First-principles data

Within r²SCAN, Ba3AgSb2O9 in P-3m1 is found to have a ΔH_f of -2.08 eV/atom.